| Compound | Theory | Remark | Result |
|---|---|---|---|
| ZnTe(110)/InP(110) heterojunction | r2SCAN+rVV10 | - | Ev(ZnTe) - Ev(InP) 0.36 eV |
| LaSF(001)/CaUO4(01-12) heterojunction | r2SCAN+rVV10 with HSE06 band edges | - | Ev(LaSF) - Ev(CaUO4) 1.43 eV; Ec(LaSF) - Ec(CaUO4) 0.19 eV |
| GeSb2Te4(0001)/MgO(100) heterojunction | r2SCAN+rVV10 with HSE06 band edges | - | Ev(GeSb2Te4) - Ev(MgO) 1.77 eV |
| AgGaS2(110)/Na2S(111) heterojunction | r2SCAN+rVV10 with HSE06 band edges | - | Ev(AgGaS2) - Ev(Na2S) 0.10 eV; Ec(AgGaS2) - Ec(Na2S) -1.22 eV |
| Pnma NaMgF3(001) on P3221 SiO2(10-10) | r2SCAN+rVV10 with HSE06 band edges | - | Ev(NaMgF3) - Ev(SiO2) -1.26 eV; Ec(NaMgF3) - Ec(SiO2) 0.48 eV |
| Nd2O3(01-11)/Si(111) heterojunction, coincidence cell 2 | r2SCAN+rVV10 with HSE06 band edges | 4f levels left out | Ev(Nd2O3) - Ev(Si) -3.07 eV; Ec(Nd2O3) - Ec(Si) 1.08 eV |
| R-3 Te4O9(0001) on R-3m RbLuS2(10-14) | r2SCAN+rVV10 with HSE06 band edges | - | Ev(Te4O9) - Ev(RbLuS2) -2.01 eV; Ec(Te4O9) - Ec(RbLuS2) -1.63 eV |
| I-4 Cu2ZnGeTe4(100) on P63/mmc MgMoN2(10-12) | r2SCAN+rVV10 with HSE06 band edges | - | Ev(Cu2ZnGeTe4) - Ev(MgMoN2) -0.238 eV; Ec(Cu2ZnGeTe4) - Ec(MgMoN2) -1.13 eV |
| Pnma GdScO3(110) on R-3m B6O(01-12) | r2SCAN+rVV10 with HSE06 band edges | 4f levels left out | Ev(GdScO3) - Ev(B6O) -2.28 eV; Ec(GdScO3) - Ec(B6O) 1.20 eV |
| P-4m2 InGaP2(112) [zincblende (110)] on P-4m2 AlInP2(100) [zincblende (110)], fit 3 | r2SCAN+rVV10 with HSE06 band edges | not checked against measurements | Ev(InGaP2) - Ev(AlInP2) 0.28 eV; Ec(InGaP2) - Ec(AlInP2) -0.12 eV |
| SiO2(100) [P41212]/cubic CdS(110) heterojunction | r2SCAN+rVV10 with HSE06 band edges | - | Ev(SiO2) - Ev(CdS) -2.84 eV; Ec(SiO2) - Ec(CdS) 2.60 eV |
| ScAl3N4(010) [wurtzite (11-20)]/CaPdF6(01-12) heterojunction | r2SCAN+rVV10 with HSE06 band edges | - | Ev(ScAl3N4) - Ev(CaPdF6) 2.21 eV; Ec(ScAl3N4) - Ec(CaPdF6) 2.82 eV |